Computed values

compound	symmetry	functional	result
Be₅CN₂	I4̄m2	PBE	cell volume V 110.4 Å³; number of formula units Z 2
ordered CdS₀.₅Te₀.₅	P3m1	PBE+D3(BJ)	cell volume V (4 atoms) 119.3 Å³
TiCuAl	Imma	r2SCAN	cell volume V 173.7 Å³; number of formula units Z 4
LiHfCoGe	F-43m	MACE-MPA-0 (machine-learned potential)	cell volume V (Z = 4) 214.3 Å³
VTaO₅	C2/c	HISS	cell volume V 407.8 Å³; number of atoms in the cell 28
Rb2PbHfTe4	P2/m	r2SCAN+rVV10	cell volume V (Z = 1) 290.2 Å³
osmium tetroxide	C2/c	r2SCAN	cell volume V 322.8 Å³; number of formula units Z 4
Pt₂CuAl	P4/mmm	PBEsol	cell volume V (4 atoms) 54.44 Å³
K₃NaP₂O₆F₂	P3̄m1	r2SCAN	cell volume V (14 atoms) 209.0 Å³
Pb₂Ge₃C	Cm	HSE12s	cell volume V 283.5 Å³; number of atoms in the cell 12
Y₂Pd₂CdHgGe₄	C222	PET-OMat-S (machine-learned potential)	cell volume V 401.2 Å³; number of atoms in the cell 20
Pt₃In₈Ga	Pm3̄m	MACE-MPA-0 (machine-learned potential)	cell volume V (12 atoms) 277.4 Å³